Computed values

When orthorhombic Zr3FeGe2 (space group No. 62) is calculated with DFT-r2SCAN, the Zr 4d PDOS per atom integrated over occupied states is 3.1, the band center ε_4d − E_F of occupied Zr states is -1.95 eV, the Fe 3d PDOS per atom integrated over occupied states is 6.8, the band center ε_3d − E_F of occupied Fe states is -2.25 eV, the Ge 4s PDOS per atom integrated over occupied states is 1.3 and the band center ε_4s − E_F of occupied Ge states is -9.11 eV. When PaIBr (space group C2/m) is calculated with r2SCAN+rVV10, the Pa 6d PDOS per atom integrated over occupied states is 2.9, the Pa 5f PDOS per atom integrated over occupied states is 1.7, the protactinium 5f band centre (filled states only, valence band top at zero) is -0.89 eV, the I 5p PDOS per atom integrated over occupied states is 5.0, the iodine 5p band centre (filled states only, valence band top at zero) is -3.92 eV and the Br 4p PDOS per atom integrated over occupied states is 5.1. We ran r2SCAN+rVV10 on monoclinic La4Sb2PTe (space group No. 10) and found that its La 5d PDOS per atom integrated over occupied states is 2.0, its La 4f PDOS per atom integrated over occupied states is 0.2, its band center ε_4f − E_F of occupied La states is -1.95 eV, its Sb 5s PDOS per atom integrated over occupied states is 1.5, its band center ε_5s − E_F of occupied Sb states is -8.98 eV and its Sb 5p PDOS per atom integrated over occupied states is 3.7. When tetragonal ScIr4Zn8 (space group No. 139) is calculated with DFT-r2SCAN, the Sc 3d PDOS per atom integrated over occupied states is 1.9, the band center ε_3d − E_F of occupied Sc states is -2.41 eV, the Ir 5d PDOS per atom integrated over occupied states is 8.5, the band center ε_5d − E_F of occupied Ir states is -2.83 eV, the Zn 3d PDOS per atom integrated over occupied states is 10 and the band center ε_3d − E_F of occupied Zn states is -7.46 eV. When monoclinic Ti3VMo (space group No. 11) is calculated with DFT-r2SCAN, the Ti 3d PDOS per atom integrated over occupied states is 2.9, the band center ε_3d − E_F of occupied Ti states is -1.36 eV, the V 3d PDOS per atom integrated over occupied states is 3.9, the band center ε_3d − E_F of occupied V states is -1.44 eV, the Mo 4d PDOS per atom integrated over occupied states is 5.6 and the band center ε_4d − E_F of occupied Mo states is -1.79 eV. When orthorhombic BaYCu10 (space group No. 47) is calculated with DFT-r2SCAN, the Ba 5p PDOS per atom integrated over occupied states is 6.0, the band center ε_5p − E_F of occupied Ba states is -13.54 eV, the Y 4d PDOS per atom integrated over occupied states is 2.2, the band center ε_4d − E_F of occupied Y states is -2.84 eV, the Cu 3d PDOS per atom integrated over occupied states is 9.8 and the band center ε_3d − E_F of occupied Cu states is -3.13 eV. We ran r2SCAN+U on CrSnO2 (space group R-3m) and found that its O 2p PDOS per atom integrated over occupied states is 5.0 and its band center ε_2p − E_F of occupied O states is -5.06 eV. We ran r2SCAN+rVV10 on monoclinic TlNpBr4 (space group No. 15) and found that its Tl 6s PDOS per atom integrated over occupied states is 2.0, its thallium 6s band centre (filled states only, valence band top at zero) is -4.55 eV, its Tl 6p PDOS per atom integrated over occupied states is 0.8, its Np 6d PDOS per atom integrated over occupied states is 1.7, its Np 5f PDOS per atom integrated over occupied states is 4.2 and its neptunium 5f band centre (filled states only, valence band top at zero) is -0.38 eV.